compound  symmetry  case  functional  remark  result
NaMn2AsO6  R3, rhombohedral  -  r²SCAN+U  -  effective density of states at the valence band edge at 300 K 1.3e+20 cm⁻³; energy offset ΔE to the next same-spin valence band 0.35 eV; absolute energy difference between the majority- and minority-spin VBMs 1.70 eV
ordered Cs0.5Rb2.5Bi  P3m1, trigonal  -  r²SCAN+rVV10  -  volume per atom 51.2 Å^3/atom
LaPd4As2  P4_2/mnm, tetragonal  -  r²SCAN  -  L* value 76; CIE a* 2; b* coordinate in CIELAB colour space 4; C* (CIELAB color) 4
Ba3Pd6Sb2As  P-3m1, trigonal  -  r²SCAN+rVV10  -  small-sphere absorption in water over the 400–700 nm range 18 μm²/μm³; small-sphere absorption in water over the 700–1350 nm range 7.1 μm²/μm³
Hf3Mn8Ga  P3m1, trigonal  -  r²SCAN  -  Hf spin moment magnitude (with SOC) 0.19 μB
GeSi2O6  C2/c, monoclinic  -  r²SCAN  -  position of the hole polaron level relative to the valence band edge 2.15 eV; STH binding energy 0.705 eV
Y3Mg2Au3In  Amm2, orthorhombic  -  r²SCAN  -  elastic stiffness constant C44 32.6 GPa; elastic stiffness constant C55 49.0 GPa; elastic stiffness constant C66 45.8 GPa
K2SeO4  Fddd  -  r²SCAN  -  VB1–VB2 splitting 0.00 eV
Zr2Pd2Zn  P4/mbm  -  r²SCAN  -  shear modulus 39.5 GPa; modulus of elasticity in tension 108 GPa; Poisson's coefficient ν 0.37; crystallographic density D_x 8.31 g/cm^3; bulk modulus of elasticity 138 GPa; A^U 0.41
Mg4PdPtSi2  P-6m2, hexagonal  -  HSE  -  computed E_gap 0.00 eV
gamma-FeO(OH)  Cmc2_1, orthorhombic  start: r²SCAN  DFT (r²SCAN)  -  r²SCAN bandgap before the G₀W₀ correction 1.45 eV
In3Ni on amorphous Al2O3  -  -  r²SCAN with HSE06 band edges  a learned potential made the glass; doubtful  p-type Schottky barrier 4.343 eV